Calculated properties

1. rhombohedral caesium lead fluoride: DFT-r2SCAN largest coupling of a shear thickness vibration 28.5 %